First-principles data

formula & symmetry & method & result \\
\hline
LiCoP3O9 & P212121 & r2SCAN+U & volume of the unit cell (Z = 4) 624.4 Å³ \\
Lu2GaTe & R-3m & DFT (r2SCAN) & volume of the unit cell (hexagonal axes) 308.6 Å³; number of atoms in the cell 12; volume per atom 25.72 Å³ \\
MgZn2Te3 & P31m & DFT-PBEsol & volume of the unit cell (12 atoms) 356.2 Å³ \\
ZnNiO2 & Pmmm & DFT-PBEsol & volume of the unit cell (4 atoms) 36.86 Å³ \\